According to r²SCAN, Sc2Pt4Ga3 [C2/m] has a states at Fermi level with spin-orbit coupling of 0.26 per eV per atom.

According to r²SCAN, Cr₅B₃ [I4/mcm] has a rms displacement at 298 K (Cr, c) of 0.052 Å, a rms displacement at 298 K (Cr, perpendicular to c) of 0.051 Å, a rms displacement at 298 K (B, c) of 0.065 Å and a rms displacement at 298 K (B, perpendicular to c) of 0.060 Å.

At the r2SCAN+rVV10 level, RbAgYCl₆ [C2] shows an energy above hull of 71 meV/atom, a cohesive energy of 3.69 eV/atom and a density of 2.93 g/cm³.

According to r²SCAN, CrPd₉Al₂ [P4/mmm] has a states at the Fermi level per eV per atom of its element (Cr 3d) of 1.00, a states at the Fermi level per eV per atom of its element (Pd 4d) of 0.75 and a states at the Fermi level per eV per atom of its element (Al 3p) of 0.12.

According to r²SCAN, La₂Ir₅AlB₂ [P4/mbm] has a nearest neighbours (Ir–B) of 2.27 Å, a nearest neighbours (Ir–Al) of 2.80 Å and a nearest neighbours (La–B) of 2.82 Å.

According to r²SCAN, Ti₆Cu₈O₃ [P3̄] has a volume of 11.9 Å³/atom.

According to HSE06, corrected for spin-orbit coupling, BiMg₂VO₆ [Pnma] has a calculated least direct gap of 4.37 eV.

According to r²SCAN, Cu₂Ru₂O₅ [Pmmn] has a largest atomic moment of 0.82 μB, a magnetisation of 0.00 T and a lead of parallel spins over the best other order of -63 meV per magnetic atom.

According to GGA-PBEsol, CdScPdNi [F4̄3m] has a density of states within about 0.2 eV of the Fermi level of 0.650 states/eV per atom, a mean Fermi velocity of 5.306 10⁵ m/s, a shear modulus (Hill average) of 25.17 GPa, a Young's modulus (Hill average) of 70.94 GPa, an elastic constant C11 of 136.8 GPa and an elastic constant C12 of 126.9 GPa.

According to r²SCAN, Cr2MnIr9 [P-1] has a formation energy of -0.15 eV/atom.

According to r²SCAN, Sc₂IrGa [Fm3̄m] has a states at Fermi level with spin-orbit coupling of 0.42 per eV per atom.

At the r2SCAN+rVV10 level, (O₂)Bi₂F₇ [C2/m] shows a states at Fermi level with spin-orbit coupling of 0.46 per eV per atom.